Crystal  Symmetry  Theory  Result
Si$_{2}$GeSn  #160  PBE  unit cell volume (hexagonal axes) 297.5 Å³; number of atoms in the cell 12
Pm$_{2}$HgSe  #123  r2SCAN  unit cell volume 113.0 Å³; number of formula units Z 1
Y$_{5}$SbTe$_{4}$  #139  r2SCAN  unit cell volume (20 atoms) 591.4 Å³
ScAlGe  #63  WC  unit cell volume 212.1 Å³; number of formula units Z 4
C14 Laves phase NbFe$_{2}$  #194  HSE06  unit cell volume 171.8 Å³; number of atoms in the cell 12
RbAcS$_{2}$  #166  PBE  unit cell volume (hexagonal axes, Z = 3) 400.4 Å³
alpha-Sn  -  PBEsol  unit cell volume 278.3 Å³; number of atoms in the cell 8; volume per atom 34.79 Å³
Li2GeMoN4  I-4  r2SCAN  unit cell volume (16 atoms) 189.3 Å³